Simulation summary

## Sc6Ru7Al16 (Fm-3m)
r2SCAN results
volume V at T = 300 K: 16.26 Å3/atom
density ρ at T = 300 K: 4.96 g/cm^3
bulk modulus without zero-point or thermal effects: 139 GPa
incompressibility at 0 K: 137 GPa
incompressibility at 300 K: 134 GPa
isobaric heat capacity at 300 K: 664 J/(mol K)

## ThLaH4 (I4_1/amd)
r²SCAN, harmonic results
upper-to-lower edge frequency ratio of the lowest phonon band gap (r2SCAN, 1 if no gap): 5.69
zero-point vibrational energy (ZPVE) from the r2SCAN meta-GGA: 123.1 meV atom⁻¹
harmonic vibrational entropy at 298 K from r2SCAN: 95.4 J/(mol K)

## PtWTi2 (Fm-3m)
PBEsol+DMFT results
Sommerfeld constant: 2.476 mJ/(mol K²)

## Rh4ScLa2P3 (P-4m2)
r2SCAN results
E_hull: 88 meV atom⁻¹
cohesion energy: 5.59 eV per atom
DOS(EF): 0.60 per eV per atom
γ_bare: 14.2 mJ/(mol K²)
density ρ: 7.77 g/cm^3

## chalcopyrite GaCuTe2
r2SCAN results
average linear thermal expansion coefficient at 300 K: 9.593 ppm/K
overall Grueneisen parameter (T = 300 K): 1.078
Cp (300 K): 96.88 J/(mol K)
entropy at 298.15 K: 160.56 J/(mol K)
observed: linear thermal expansion coefficient = 6.9 10⁻⁶/K (chalcopyrite, 300 K)

## Sc4La5Ge4 (I4/m)
r2SCAN results
E_hull: 60 meV atom⁻¹
cohesion energy: 4.65 eV per atom
DOS(EF): 0.75 per eV per atom
γ_bare: 23.0 mJ/(mol K²)
density ρ: 5.51 g/cm^3

## GaCo5 (Cmmm)
PBEsol+DMFT results
Sommerfeld constant: 68.10 mJ/(mol K²)

## Sc3CoSn3 (C2/m)
r2SCAN results
E_hull: 67 meV atom⁻¹
cohesion energy: 4.33 eV per atom
DOS(EF): 0.63 per eV per atom
γ_bare: 10.36 mJ/(mol K²)
density ρ: 6.09 g/cm^3
formation energy with SOC: -0.535 eV per atom

## ZnAu2PdY4 (R-3m), ε = +2% along [11-20], all other strain components zero
PBEsol+DMFT results
Sommerfeld constant: 9.864 mJ/(mol K²)

## Eu2OI2 (Ibam)
r²SCAN+rVV10 results
E_hull: 1 meV atom⁻¹
cohesion energy: 4.49 eV per atom
DOS(EF): 0.13 per eV per atom
γ_bare: 1.50 mJ/(mol K²)
density ρ: 6.42 g/cm^3
formation energy with SOC: -2.368 eV per atom

## amorphous Ge23Ga17Se60
r²SCAN+rVV10 results
remark: a learned potential made the glass
vibrational entropy at 300 K: 4.68 k_B per atom
E_ZPE: 28.0 meV atom⁻¹

## GaMg2SbN4 (Pc)
a learned potential, harmonic, on a structure that the potential relaxed and DFT didn't results
edge ratio ν_high/ν_low of the lowest-lying vibrational band gap predicted by an ML potential (1 for a gapless spectrum): 1.16
ZPE (MLIP): 78.0 meV atom⁻¹
vibrational entropy at 298 K by a learned potential: 124.8 J/(mol K)

## Ba2Rh3Ir2B4 (Fmmm)
r2SCAN results
E_hull: 7 meV atom⁻¹
cohesion energy: 5.96 eV per atom
DOS(EF): 0.41 per eV per atom
γ_bare: 10.6 mJ/(mol K²)
density ρ: 10.07 g/cm^3
formation energy with SOC: -0.547 eV per atom

## ZrY5P6 (C2/m)
r2SCAN results
E_hull: 4 meV atom⁻¹
cohesion energy: 5.70 eV per atom
DOS(EF): 0.17 per eV per atom
γ_bare: 4.8 mJ/(mol K²)
density ρ: 4.54 g/cm^3

## CuRhSrBa (R3m)
r²SCAN+rVV10 results
E_hull: 0.0 meV atom⁻¹
cohesion energy: 3.71 eV per atom
DOS(EF): 0.41 per eV per atom
γ_bare: 3.84 mJ/(mol K²)
density ρ: 5.02 g/cm^3

## Nb4AgP2S20 (C2/c)
r²SCAN+rVV10 results
E_hull: 0.0 meV atom⁻¹
cohesion energy: 4.34 eV per atom
DOS(EF): 0.12 per eV per atom
γ_bare: 7.6 mJ/(mol K²)
density ρ: 3.26 g/cm^3